Q: What does r²SCAN+U give for CoCrCu₂O₄ (P3̄m1)?
A: The vibrational entropy S_vib at T = 50 K is 9.6 J/(mol K), the vibrational entropy S_vib at T = 100 K is 35.2 J/(mol K), the vibrational entropy S_vib at T = 200 K is 91.2 J/(mol K), the vibrational entropy S_vib at T = 298 K is 141.6 J/(mol K), the vibrational entropy S_vib at T = 600 K is 257.6 J/(mol K) and the vibrational entropy S_vib at T = 1000 K is 354.4 J/(mol K).

Task: estimate the DFT (r2SCAN) result for MnNiP (P6̄2m).
Answer: vibrational entropy S_vib at T = 50 K 3.6 J/(mol K), vibrational entropy S_vib at T = 100 K 18.9 J/(mol K), vibrational entropy S_vib at T = 200 K 52.2 J/(mol K), vibrational entropy S_vib at T = 298 K 77.7 J/(mol K), vibrational entropy S_vib at T = 600 K 126.9 J/(mol K) and vibrational entropy S_vib at T = 1000 K 164.4 J/(mol K)